- MoAl (P63/mmc): DFT-r2SCAN D_calc 6.624 g/cm^3, mean nearest-neighbor separation 2.756 angstrom, length of lattice vector a 2.832 angstrom, c-axis lattice parameter 8.874 angstrom, mean distance between the molybdenum site and the 12 closest atoms 2.794 angstrom